Computed values

When N2S6O4 (P1) is calculated with r2SCAN+D4, the conventional cell volume is 216.1 Å³, the number of atoms in the cell is 12 and the volume per atom is 18.01 Å³.

We ran MACE-MPA-0 (machine-learned potential) on Ta2NbAl9 (C2/m) and found that its conventional cell volume (Z = 2) is 367.5 Å³.